First-principles data

Calculations on Sc3OCl7 [#156] with r2SCAN+rVV10 shifted to the HSE06 gap yield a refractive index n (λ → ∞) of 1.86, a clamped-ion dielectric permittivity ε(∞) of 3.47, a refractive index at a wavelength of 589 nm of 1.90, a long-wavelength refractive-index anisotropy of 0.079, a double refraction for 589 nm light of 0.087 and an Abbe coefficient of 31.